DFT results

Task: estimate the PBEsol result for Co4NiAl3 (space group Cmmm).
Answer: unit cell volume (16 atoms) 176.0 Å³